Calculated properties

According to MS-PBEl, NaCl-type ZnSe has a unit-cell volume of 152.5 Å³ and a number of formula units Z of 4.